Simulation summary

formula & symmetry & functional & result \\
\hline
cubic Rb2NaAsBr6 & Fm-3m & r2SCAN+rVV10 & unit cell volume (40 atoms) 1290 Å³; volume per atom 32.26 Å³ \\
orthorhombic Ge2BiGa3S8 & C222 & PET-OMat-S (machine-learned potential) & unit cell volume (Z = 2) 582.4 Å³ \\
cubic MgW3N4 & Pm-3m & r2SCAN meta-GGA & unit cell volume 79.84 Å³; number of atoms in the cell 8 \\
rhombohedral PtNi6 & R-3 & PET-OMat-S (machine-learned potential) & unit cell volume (hexagonal axes) 242.5 Å³; number of atoms in the cell 21; volume per atom 11.55 Å³ \\
Pt3Bi2Se2 & I213 & DFT (PBEsol) & unit cell volume (Z = 4) 618.2 Å³ \\
Mn3Nb6O11 & P-3m1 & r2SCAN meta-GGA & unit cell volume (Z = 1) 243.4 Å³; volume per atom 12.17 Å³ \\
orthorhombic HfNbSi2 & Pmc2_1 & r2SCAN meta-GGA & unit cell volume 128.9 Å³; number of atoms in the cell 8 \\
RbMgHgBr5 & C2/c & r2SCAN+rVV10 & unit cell volume 1031 Å³; number of atoms in the cell 32 \\